amorphous Hf49Ta23Mg17Al11 oxide
functional: r2SCAN+rVV10
remark: a learned potential made the glass
vibrational entropy at 300 K: 2.31 k_B per atom
energy of zero-point motion: 71.5 meV per atom

amorphous Ge₂₂Sb₅Te₄₉Se₂₄
functional: r2SCAN+rVV10
remark: a learned potential made the glass
vibrational entropy at 300 K: 5.53 k_B per atom
energy of zero-point motion: 22.0 meV per atom

amorphous 49.3La₂O₃·50.7BaO
functional: r2SCAN+rVV10
remark: a learned potential made the glass
vibrational entropy at 300 K: 3.60 k_B per atom
energy of zero-point motion: 42.5 meV per atom

amorphous 31.1Ta₂O₅·24.6Nb₂O₅·36.1ZrO₂·8.2Y₂O₃
functional: r2SCAN+rVV10
remark: a learned potential made the glass
vibrational entropy at 300 K: 2.41 k_B per atom
energy of zero-point motion: 70.3 meV per atom